Crystal & Space group & Theory & Result \\
\hline
Hg₃PbS₂Te₂ & No. 160 & PET-MAD-S 1.6 (machine-learned potential) & cell volume V (hexagonal axes) 786.1 Å³; number of formula units Z 3 \\
Sc₆O₆SeS₂ & No. 162 & r²SCAN & unit cell volume 208.3 Å³; number of formula units Z 1 \\
MgHg4STe4 & I-4m2 & GGA-PBEsol & conventional cell volume 645.9 Å³; number of formula units Z 2; volume per atom 32.29 Å³ \\
ScRhGa & Pnma & r²SCAN & volume of the unit cell (12 atoms) 201.1 Å³; volume per atom 16.76 Å³ \\
MoSnS₂Se₂ & No. 6 & r²SCAN+rVV10 & cell volume (6 atoms) 136.8 Å³ \\
chalcopyrite-type ZnSiP₂ & - & WC & cell volume 300.0 Å³; number of formula units Z 4; volume per atom 18.75 Å³ \\
Ta3VSe10 & Amm2 & WC & cell volume (28 atoms) 894.4 Å³ \\
KB₆ & No. 221 & PBE+D3 & cell volume V (Z = 1) 73.71 Å³ \\
Fe₂BaGeP & No. 107 & r²SCAN & volume of the conventional unit cell 204.3 Å³; number of atoms in the cell 10; volume per atom 20.43 Å³ \\
YSc2Pt6Pd3 & C2/m & GGA-PBEsol & cell volume V (24 atoms) 380.3 Å³ \\
Be₂Pt₂Mn & No. 71 & r²SCAN & cell volume 255.2 Å³; number of formula units Z 4 \\
orthorhombic FeLaO₃ & No. 62 & r²SCAN+U & unit cell volume (20 atoms) 244.4 Å³ \\
In₄CuNi & No. 123 & r²SCAN & unit-cell volume (Z = 1) 120.4 Å³ \\
Mo₃V₅ & No. 25 & HSE & cell volume 110.5 Å³; number of atoms in the cell 8; volume per atom 13.81 Å³ \\
Ti₅Hg₃O₁₂ & No. 3 & GGA-PBE & unit cell volume (20 atoms) 1067 Å³; volume per atom 53.33 Å³ \\
ZnNaRbS₂ & No. 15 & DFT-LDA & unit cell volume 475.8 Å³; number of formula units Z 4 \\
Nd2FeIrO6 & P4/mmm & GGA-PBEsol & cell volume 116.8 Å³; number of atoms in the cell 10 \\
SnB & No. 160 & DFT-LDA & unit cell volume (hexagonal axes) 189.6 Å³; number of atoms in the cell 12; volume per atom 15.80 Å³ \\
o-HfO₂ & No. 29 & GGA-PBE & unit cell volume (12 atoms) 135.8 Å³; volume per atom 11.32 Å³ \\
Pt4Au & C2/m & optB88-vdW & volume of the unit cell 162.5 Å³; number of formula units Z 2 \\
VAlLa₂O₆ & No. 14 & r²SCAN & unit cell volume 229.4 Å³; number of atoms in the cell 20; volume per atom 11.47 Å³ \\
Ga4PAs2Sb & P-42m & GFN1-xTB (tight binding) & volume of the unit cell 198.6 Å³; number of atoms in the cell 8 \\
tetrarooseveltite (BiAsO₄) & - & r²SCAN & volume of the unit cell 303.8 Å³; number of formula units Z 4 \\
HfNa₂Se₃ & No. 12 & r²SCAN & conventional cell volume 568.8 Å³; number of atoms in the cell 24 \\
Sr8Ga2Sn & C2/m & r²SCAN & cell volume 861.5 Å³; number of atoms in the cell 22 \\
ordered Ba₀.₅Sr₀.₅ZrO₃ & No. 123 & GGA-PBEsol & volume of the conventional unit cell (10 atoms) 143.1 Å³ \\
InYZn & P-62m & r²SCAN & cell volume V (9 atoms) 199.6 Å³ \\
Ti₅Sr₂Ba₃O₁₅ & No. 12 & AM05 & unit cell volume 614.0 Å³; number of formula units Z 2 \\
InZnMgBiO₆ & No. 146 & r²SCAN & volume of the unit cell (hexagonal axes) 356.7 Å³; number of atoms in the cell 30 \\
AgCuSe & P63/mmc & GGA-PBEsol & volume of the conventional unit cell 102.3 Å³; number of atoms in the cell 6; volume per atom 17.05 Å³ \\
Zn₂Co₅Fe & No. 139 & MACE-MPA-0 (machine-learned potential) & unit cell volume (16 atoms) 188.8 Å³ \\
Bi₈AuPd₈Y₇ & No. 216 & r²SCAN & unit-cell volume (Z = 4) 2380 Å³; volume per atom 24.79 Å³ \\